First-principles data

With r2SCAN, we obtain for monoclinic CoRbS$_3$Sc in No. 11 a volume per atom of 24.4 Å³/atom.
Calculations on GaTe in R3m with r2SCAN and r2SCAN+rVV10 yield a maximum polar-mode LO frequency ω$_{LO}$ of 287 1/cm.
With r2SCAN+rVV10, we obtain for monoclinic Ba$_2$InSe$_4$ in No. 11 a stiffness matrix element C$_{46}$ of -1.5 GPa.
With HSE06, we obtain for a F atom occupying an O lattice site in triclinic Ba$_3$O$_{18}$P$_4$V$_2$ in No. 2 (Wyckoff 2i, at 0.27 0.69 0.98 in direct coordinates) (remark: further charges may be stable) a charge-state transition level (+/0) referenced to the VBM of 2.09 eV and a charge-state transition level (+/0) under the CBM of 1.13 eV.
With r2SCAN with HSE06 band edges, we obtain for P on Si's site in Li2CdSiS4 in Pmn21 a zero-phonon line (ZPL) for hole capture at q = -1 of 2.76 eV, a relaxation energy for hole capture in charge state -1 of 1.58 eV, an average phonon energy for hole capture in charge state -1 of 17 meV, a Huang–Rhys factor S (lower bound, hole capture, q = -1) of 91.9, a classical barrier for nonradiative hole capture in charge state -1 of 0.22 eV and a vertical emission energy for radiative hole capture by the -1 state of 1.18 eV.
Calculations on a Mn atom occupying an Ag lattice site in tetragonal AgBaFSe in No. 129 with r2SCAN with HSE06 band edges (remark: further charges may be stable) yield an unpaired electron number in the q = +1 state of 5.
With r2SCAN, we obtain for trigonal Al$_6$AsP$_2$Sb$_3$ in No. 156 (remark: without LO-TO splitting) a highest Γ-point phonon frequency of 439 1/cm.
Calculations on Aurivillius-phase SrBi2Ta2O9 in Cmc21 with GW (G0W0@r2SCAN) yield a computed minimum direct band gap of 4.21 eV, a Z$_{VBM}$ of 0.77, a CBM quasiparticle weight Z of 0.81, a bandgap calculated with spin–orbit coupling (SOC) of 4.17 eV and a computed spin-orbit-corrected direct band-gap energy of 4.22 eV. Experimentally, SrBi2Ta2O9 (Cmc21) has a band gap of 3.94 eV (photoconductivity).
With r2SCAN+rVV10, we obtain for the Fe$_4$N(100)/Gd$_3$BiO$_3$(100) interface a shortest film–substrate distance of 1.90 Å and an interfacial dipole of 1.46 eV.
Calculations on orthorhombic AlIn$_2$Sb$_3$ in No. 44 (+1% uniaxial strain parallel to [100]) with r2SCAN yield a density of states within about 0.4 eV of the Fermi energy of 0.321 states/eV per atom, a strain-induced change in total energy of 1.016 meV atom⁻¹ and a tension-positive uniaxial stress of 1.297 GPa.
Calculations on Ruddlesden-Popper Ca$_3$O$_7$Ti$_2$ (compare: mixture) with LDA yield a volume in the local-density approximation of 11.38 Å³/atom and an E$_{form}$ calculated within the LDA of -3.498 eV/atom. Measurements on Ca3O7Ti2 (Cmc21) find a formation enthalpy of -4004 kJ/mol, or -3.4582 eV/atom (298 K).
Calculations on baddeleyite-type NOTa (pressurized to 20 GPa) with PBEsol yield a computed E$_{gap}$ of 1.77 eV. When NOTa (P21/c) at ambient pressure is measured, the band gap is 2.29 eV.